First-principles data

- Fe4CoRh in F-43m: MS-B86bl (remark: another spin order may be lower) net magnetic moment per formula unit 12.00 μB
- Sr2LaCr2O7 in I4mm: DFT-r2SCAN (remark: another spin order may be lower) total magnetic moment 4.99 μB/formula unit
- MnFe3Pt4 in I4/mmm: WC (remark: not the ground state) magnetic moment 14.01 μB per formula unit
- Tl2CoCl2F2 in C2/m: r2SCAN+U+rVV10 total magnetic moment per formula unit 0.00 μB